DFT results

monoclinic NbAl4 [#8] / SevenNet-l3i5 (machine-learned potential) / cell volume (30 atoms) 509.2 Å³ / volume per atom 16.97 Å³